Task: estimate the DFT (r2SCAN) result for Zr9C3As4N3 (R3m).
Answer: total magnetic moment 0.00 μB/formula unit

Task: estimate the r2SCAN+rVV10 result for orthorhombic Zn₄Se₃S (Pmn2₁).
Answer: net moment per formula unit 0.00 μB

Task: estimate the DFT (r2SCAN) result for hexagonal Y(OH)3 (P63/m).
Answer: net magnetic moment 0.00 μB per formula unit

Q: What does r2SCAN+rVV10 give for orthorhombic CrAg₅ (Cmmm)?
A: The total magnetic moment is 0.00 μB per formula unit.

Task: estimate the DFT (r2SCAN) result for orthorhombic Lu₁₂Ni₄PdSn (Immm).
Answer: net moment per formula unit 0.00 μB

Task: estimate the DFT (r2SCAN) result for SrHfO3 (R-3c).
Answer: magnetic moment 0.00 μB per formula unit

Task: estimate the DFT (LDA) result for orthorhombic Mo₂TaVSe₈ (Pmm2).
Answer: magnetic moment 0.00 μB/formula unit

Task: estimate the DFT (r2SCAN) result for Pb3FeNb2O9 (P-3m1) (remark: another spin order may be lower).
Answer: magnetic moment 4.00 μB per formula unit

Q: What does DFT (r2SCAN) give for FeIr4Al5 (P4/mmm)?
A: The magnetic moment is 0.00 μB per formula unit.

Task: estimate the DFT (r2SCAN) result for orthorhombic CaMgPt₂P₂ (Pmc2₁).
Answer: total magnetic moment per formula unit 0.00 μB

Task: estimate the PW91 result for L12 Ni₃Pt.
Answer: total magnetic moment 2.5 μB per formula unit

Task: estimate the DFT (r2SCAN) result for pyrite-type copper disulfide.
Answer: magnetic moment per formula unit 0.00 μB

Q: What does DFT (r2SCAN) give for monoclinic Fe₂NiIrPt (P2/m)?
A: The magnetic moment per formula unit is 0.00 μB.

Q: What does r2SCAN+rVV10 give for hexagonal Ir₂HgTe (P6̄m2)?
A: The net magnetic moment is 0.00 μB per formula unit.

Task: estimate the DFT (r2SCAN) result for Pd2MnPt3Ni2 (Cmmm) (remark: another spin order may be lower).
Answer: total magnetic moment per formula unit 6.40 μB

Task: estimate the r2SCAN+U result for trirutile nickel tantalate.
Answer: magnetic moment per formula unit 0.00 μB

Task: estimate the DFT (r2SCAN) result for monoclinic K₂PbH₂S₃ (C2).
Answer: magnetic moment 0.00 μB/formula unit

Task: estimate the DFT (r2SCAN) result for orthorhombic Fe₃Co₃Pt₂ (Fmmm) (remark: doubtful: it relaxed to a cell whose proportions differ from the given one's by over 8%; another spin order may be lower).
Answer: net moment per formula unit 15.64 μB

Q: What does DFT (r2SCAN) give for monoclinic Zn₂ThGe₄O₁₂ (C2/m)?
A: The magnetic moment is 0.00 μB per formula unit.

Task: estimate the hybrid DFT (HSE06) result for HgIn4P4S (R3m).
Answer: total spin moment 0.00 μB/formula unit

Q: What does DFT (r2SCAN) give for tetragonal SrZnSbF (P4/nmm)?
A: The total spin moment is 0.00 μB/formula unit.

Task: estimate the hybrid DFT (HSE06) result for monoclinic Fe₃Ir₂Pt₄Ni₃ (P2/m) (remark: another spin order may be lower).
Answer: magnetic moment per formula unit 16.48 μB

Q: What does DFT-PBE give for rhombohedral cobalt hydroxybromide (R3̄m)?
A: The net magnetic moment is 0.00 μB per formula unit.

Task: estimate the DFT-PBE result for D03 NdMg₃ (remark: 4f moments left out).
Answer: magnetic moment per formula unit 0.00 μB

Q: What does r2SCAN+U give for triclinic CuCoO₃ (P1)?
A: The total magnetic moment is 1.0 μB per formula unit.

Q: What does PBE+U give for monoclinic Gd₂Ni₅B₄ (C2/m) (remark: another spin order may be lower)?
A: The total magnetic moment per formula unit is 14.28 μB.

Task: estimate the DFT (r2SCAN) result for monoclinic sodium orthothioborate (C2/c).
Answer: total magnetic moment 0.00 μB per formula unit

Task: estimate the hybrid DFT (HSE06) result for rhombohedral FeIr₃ (R3̄m) (remark: another spin order may be lower).
Answer: total magnetic moment per formula unit 4.3 μB

Task: estimate the r2SCAN+rVV10 result for antiperovskite Sr₃PbO.
Answer: magnetic moment per formula unit 0.00 μB

Task: estimate the DFT-PBEsol result for TiCu (Pmma).
Answer: magnetic moment per formula unit 0.00 μB

Q: What does PW91 give for TaCrN2 (P-3m1) (remark: another spin order may be lower)?
A: The net magnetic moment is 1.48 μB per formula unit.

Task: estimate the DFT-PBE result for tetragonal KLi₂S₂ (I4/mmm).
Answer: net moment m per formula unit 0.00 μ_B